DFT results

When In2CN2O2 (P6_3/mmc, No. 194) is calculated with DFT (r2SCAN), the effective mass of electrons is 0.41 mₑ.